| Compound | Space group | Case | Functional | Remark | Result |
|---|---|---|---|---|---|
| CsI2 | C2/m | +1% biaxial strain in the (100) plane | PBEsol | - | calculated band-gap energy 1.70 eV |
| CaAgAuZn2 | Imm2 | - | r2SCAN | - | 4d orbital population per Ag atom (occupied states) 9.9; silver 4d band centre (filled states only, Fermi level at zero) -5.09 eV; 5d orbital population per Au atom (occupied states) 9.8; gold 5d band centre (filled states only, Fermi level at zero) -4.89 eV; 3d orbital population per Zn atom (occupied states) 10; zinc 3d band centre (filled states only, Fermi level at zero) -7.57 eV |
| Pd6Si6Sr | Ibam | - | r2SCAN | - | intraband plasma frequency 2.95 eV; Fermi velocity vF (rms) 4.34 ×10⁵ m/s; interconnect figure of merit ρλ 26.4 ×10⁻¹⁶ Ω m²; lowest free-carrier plasma energy 2.69 eV; ωp,max 3.30 eV; best-axis ρλ 23.0 ×10⁻¹⁶ Ω m² |
| YCo2SiAs | Fmm2 | - | HSE06 | - | N(E) within ~0.4 eV of EF 0.245 states/eV per atom; spin polarization near the Fermi level -4.77 %; maximum spin magnetic moment on a single atom 1.518 Bohr magnetons |
| calcium ferrite-type strontium indate | - | gap: HSE06, wavelength: 589, thickness: 500 | an independent-particle absorption spectrum (r2SCAN, shifted to HSE06's gap) | - | calculated optical absorption edge minus bandgap 0.31 eV; refractive index at 589 nm 2.02; 589 nm birefringence 0.032 |
| InGaS3 | Cmc21 | Ga vacancy, in the growth that favours it most | r2SCAN+rVV10 with HSE06 band edges | further charges may be stable | formation energy (charge +3, Fermi level at VBM) -0.65 eV; formation energy (charge +2, Fermi level at VBM) 0.08 eV; formation energy (charge +1, Fermi level at VBM) 0.75 eV; formation energy (charge 0, Fermi level at VBM) 2.62 eV; formation energy (charge -1, Fermi level at VBM) 3.92 eV; formation energy (charge -2, Fermi level at VBM) 5.73 eV |
| Sm3Cu2CmO8 | P4mm | - | HSE06 | 4f levels left out | calculated smallest valence-to-conduction band separation at the same k-point 2.21 eV |
| LiO4PbTl | Imma | - | r2SCAN | - | electron DOS effective mass 0.32 m0; conduction band effective density of states Nc at 300 K 4.6e+18 cm^-3; energy distance from the lowest conduction band to the next 2.16 eV; effective mass (holes) 2.4 m0; DOS effective mass m*_DOS (holes) 5.3 m0; effective DOS Nv (T = 300 K) 3e+20 cm^-3 |
| Cs3O16P3Re4 | P-43m | - | r2SCAN | - | net spin moment 0.08 Bohr magnetons per atom |
| AlNb4Se4Te4 | F-43m | - | r2SCAN+rVV10 | - | EFG tensor eigenvalue Vzz for Al -0.56 ×10²¹ V/m²; ηQ(Al) 0.00; Al quadrupolar coupling constant CQ (absolute value) 1.97 MHz; highest Al NQR frequency 0.590 MHz; EFG tensor eigenvalue Vzz for Nb -3.76 ×10²¹ V/m²; ηQ(Nb) 0.41 |
| LaSc3S6 | P21/m | - | r2SCAN | - | G 40.9 GPa; Young's modulus 105 GPa; ν 0.29; calculated density 3.65 g/cc; incompressibility K 81.6 GPa; universal anisotropy index A^U 0.23 |
| C4H12Si | Pnma | P = 8 GPa | non-SCC DFTB+LJ (tight binding) | - | electron effective mass 4.34 m0 |
| Ba2CaWO6 (barium calcium tungstate) | I4/m | self-localized electron | r2SCAN | - | self-trapping energy EST 0.20 eV; energy level below the conduction band minimum 1.04 eV; distortion energy E_dist 0.84 eV |
| CaCd5Cl12 | C2/m | - | HSE06 | - | bandgap calculated with spin–orbit coupling (SOC) 5.09 eV |
| Ca2CuF8 | C2/m | - | r2SCAN | - | B0 72 GPa |
| CrPt2Ta | P4/mmm | - | r2SCAN | - | wavelength of the reflectance dip 740 nm; dip reflectivity R_dip 50 % |
| Ibam Na3AgO2(011) on I-42d CuInS2(101) | - | - | r2SCAN+rVV10 | - | work of separation 1.51 J/m2; shortest film–substrate distance 2.07 Å; interface dipole (ID) -2.59 eV |
| B2CdO6Pb | R-3 | (10-10) in-plane biaxial strain of +1.2% | PET-OMat-S (machine-learned potential) | - | E_strained − E_unstrained 1.789 meV atom⁻¹; avg. in-plane stress (+ = tension) 1.969 GPa |
| AlO6TaZr | P42nm | - | HSE06 | - | calculated band-gap energy 4.41 eV |
| BaF2O7Si2Y2 | P-1 | Vac(O) defect, Wyckoff position 2i (0.29, 0.55, 0.64) | HSE06 | further charges may be stable | (+2/0) thermodynamic transition level above the valence band edge 3.60 eV; (+2/0) thermodynamic transition level below the conduction band edge 3.33 eV; acceptor ionization energy (0/-1) 6.22 eV; (0/-1) thermodynamic transition level below the conduction band edge 0.71 eV |
| Cl6CoFeRb | C2 | - | r2SCAN+U+rVV10 shifted to the HSE06 gap | - | index of refraction along c at a wavelength of 589 nm 1.84; n (E ∥ b, λ = 589 nm) 1.91; a-axis refractive index at 589 nm 1.91 |
| Cr12Ga2S24Zn3 | I-4m2 | temp. 300 K | r2SCAN | - | lattice thermal conductivity (kL) 16 W/m-K; monoisotopic lattice thermal conductivity 16 W/m-K; phonon thermal conductivity for a grain size of 100 nm 5.8 W/m-K; phonon thermal diffusivity 8.1 mm²/s; CV/V 2.00 MJ/(m³ K); mode-heat-capacity-weighted average anharmonic linewidth as a percentage of frequency 0.57 |
| SbTiZr | P4/nmm | - | r2SCAN | - | formation energy from the elements -0.73 eV per atom |
| Cl6InPbRb | P-31c | - | r2SCAN + spin-orbit coupling | - | r2SCAN+SOC band gap 4.02 eV |